First-principles data

DFT-r2SCAN gives Sc3ZrSn2C2 (space group P3m1) a principal component of the electric field gradient at the zirconium site of 3.62 ×10²¹ V/m², a η_Q(Zr) of 0.00, a modulus of the zirconium nuclear quadrupole coupling e²Qq/h of 15.4 MHz and a highest-frequency Zr NQR line of 4.62 MHz.

r2SCAN+U predicts that NaWF6 (space group C2/m) has a magnitude of the spin contribution to the tungsten magnetic moment in the presence of SOC of 0.41 μB and a net spin magnetisation including spin-orbit coupling of 0.92 μB per formula unit.